Simulation summary

[RPBE] Tb2Co2Al (Immm), (001) surface: nitrogen adsorption energy calculated with the RPBE functional = -1.47 eV
[RPBE] SrCu2Ga (R-3m), (0001) surface (remark: relaxed again to a volume 9% larger than its try's): nitrogen adsorption energy calculated with the RPBE functional = -0.37 eV
[RPBE] Ti4NH3 (R-3m), (0001) surface: nitrogen adsorption energy calculated with the RPBE functional = -2.93 eV